Calculated properties

According to DFT-PBEsol, SnGa3Ca4Ba4 in No. 1 has a volume of the conventional unit cell (Z = 1) of 415.8 Å³.
At the DFT-r2SCAN level, huntite-type SmAl3B4O12 shows a unit cell volume (hexagonal axes, 60 atoms) of 546.6 Å³.
At the DFT-r2SCAN level, PdRhLa2 in No. 38 shows a unit cell volume of 196.2 Å³, a number of formula units Z of 2 and a volume per atom of 24.52 Å³.
At the DFT-r2SCAN level, Mo4V3Ta in No. 47 shows a conventional cell volume of 119.4 Å³ and a number of atoms in the cell of 8.
According to vdW-DF3-opt1, La2TeS in No. 166 has a volume of the conventional unit cell (hexagonal axes) of 344.8 Å³ and a number of formula units Z of 3.
At the MS2 level, MoSi2-type AlCr2 shows a unit cell volume of 73.39 Å³ and a number of atoms in the cell of 6.
According to WC, TiCaF6 in No. 166 has a unit-cell volume (hexagonal axes, Z = 3) of 288.2 Å³.
According to MACE-MPA-0 (machine-learned potential), A15 PtV3 in No. 223 has a unit-cell volume of 111.1 Å³ and a number of atoms in the cell of 8.
At the HSE12 level, InCu2Mg3 in No. 123 shows a unit-cell volume of 108.7 Å³ and a number of formula units Z of 1.
According to DFT-PBEsol, CdZn4S4Te in R3m has a unit cell volume (hexagonal axes) of 668.1 Å³ and a number of atoms in the cell of 30.
At the DFT-PBEsol level, CuTeSe in No. 198 shows a unit cell volume (Z = 4) of 247.7 Å³.
At the rev-vdW-DF2 level, cubic GaN shows a unit-cell volume (Z = 4) of 92.66 Å³.